Task: estimate the HSE06 result for orthorhombic TiVO$_4$ (Pca2$_1$, no. 29) (remark: doubtful: the cell's symmetry or starting geometry may have kept it from a lower structure).
Answer: formation energy from the elements -2.88 eV atom⁻¹

Q: What does HSE06 give for an interstitial H atom (H$_{\mathrm{i}}$) in orthorhombic cadmium diphosphide?
A: The (+/-) thermodynamic transition level above the valence band edge is 1.47 eV and the (+/-) thermodynamic transition level below the conduction band edge is 0.65 eV.

Q: What does r²SCAN give for Gd2Pd2In (P4/mbm)?
A: The Fermi-level density of states is 0.51 per eV per atom.

Q: What does rev-vdW-DF2 give for a sheet of Li2PdI6 (P-31m) (1 layer)?
A: The formation energy from the elements is -0.88 eV atom⁻¹.

Task: estimate the a dielectric-dependent hybrid with spin–orbit coupling result for the La$_x$Y$_{1-x}$ScO$_3$ (x = 0.5)–KNbO$_3$ heterointerface (substrate: SrTiO$_3$(001)).
Answer: VBO (La$_{0.5}$Y$_{0.5}$ScO$_3$ relative to KNbO$_3$) 0.073 eV, theoretical band gap of La$_{0.5}$Y$_{0.5}$ScO$_3$ 6.366 eV and theoretical band gap of KNbO$_3$ 2.983 eV

Task: estimate the r²SCAN result for monoclinic PdAl$_3$ (P2$_1$/m, no. 11).
Answer: ρλ figure of merit along the worst transport axis 20.0 ×10⁻¹⁶ Ω m²

Task: estimate the r²SCAN result for hexagonal GdAuSn (P6$_3$mc, no. 186).
Answer: bulk modulus 84 GPa

Task: estimate the r²SCAN result for tetragonal VMoPd$_4$ (P4/mmm, no. 123).
Answer: vanadium 3d occupation number per atom 3.8, DOS-weighted average of E − E$_F$ over occupied V 3d states -1.88 eV, molybdenum 4d occupation number per atom 5.1, DOS-weighted average of E − E$_F$ over occupied Mo 4d states -2.76 eV, palladium 4d occupation number per atom 9.2 and DOS-weighted average of E − E$_F$ over occupied Pd 4d states -3.33 eV

Task: estimate the SevenNet-l3i5 (machine-learned potential) result for tetragonal LaMo$_2$Si$_2$N (I4/mmm, no. 139) (remark: doubtful: the cell is unstable against strain in DFT).
Answer: elastic modulus C$_{44}$ 62.20 GPa and Poisson's ratio (Voigt–Reuss–Hill average) 0.398

Q: What does r²SCAN give for a pair made of a Hf vacancy and an interstitial H atom (V$_{\mathrm{Hf}}$–H$_{\mathrm{i}}$) in hafnon (hafnium(IV) silicate)?
A: The binding energy (V$_{\mathrm{Hf}}$[2-] + H$_{\mathrm{i}}$[+] ⇌ (V$_{\mathrm{Hf}}$–H$_{\mathrm{i}}$)[-], positive = bound) is 2.63 eV.

Task: estimate the PBEsol result for tetragonal Pt$_4$S (P-42$_1$c, no. 114).
Answer: formation energy from the elements 0.09 eV atom⁻¹

Task: estimate the OFR2 result for NaIn2GaI4 (P2/m).
Answer: volume 36.4 Å3/atom